First-principles data

| formula | space group | case | functional | defect formation energy [eV] |
|---|---|---|---|---|
| Se1 Zr2 | Pnnm, No. 58 | neutral Zr monovacancy (V(Zr)), Wyckoff site 4g, x = 0.3, y = 0.7, z = 0, zirconium-rich environment | DFT (r2SCAN) | 1.40 |